Simulation summary

Fe2PtNi in P3m1 by SCAN (remark: another spin order may be lower) => net moment 6.91 μB/formula unit
ScTi in P4/mmm by DFT (r2SCAN) => net moment 0.00 μB/formula unit
BaScCo3 in P3m1 by DFT (r2SCAN) => net moment 3.99 μB/formula unit
Ni2HfSi in Pnma by DFT (PBEsol) => net moment 0.00 μB/formula unit
TaTi2VO8 in Cm by LDA+U (remark: another spin order may be lower) => net moment 2.00 μB/formula unit
ZnNiCr4Se8 in F-43m by DFT (r2SCAN) => net moment 13.23 μB/formula unit
Bi3SbI4 in Cm by r2SCAN+rVV10 => net moment 0.00 μB/formula unit
C12H8CoN10 in C2/m by r2SCAN+rVV10 => net moment 1.00 μB/formula unit
NbNi3 in Pm-3m by WC (remark: doubtful: the smearing may have much effect on the result) => net moment 0.00 μB/formula unit
BiNiO3 in R3c by r2SCAN+U => net moment 1.0 μB/formula unit
NbMnAuSnSi in C2/m by DFT (r2SCAN) => net moment 0.00 μB/formula unit
Tl2VCS in P-6m2 by hybrid DFT (HSE06) (remark: another spin order may be lower) => net moment 1.02 μB/formula unit
Na2Mn2OSe2 in I4/mmm by DFT (r2SCAN) => net moment 0.00 μB/formula unit
LiCo3Fe3Si2Ge2 in R3m by WC (remark: another spin order may be lower) => net moment 5.84 μB/formula unit
SrPbTi2O6 in Pmc21 by DFT (r2SCAN) => net moment 0.00 μB/formula unit
Ga2ZrO5 in P4/mmm by DFT (r2SCAN) => net moment 0.00 μB/formula unit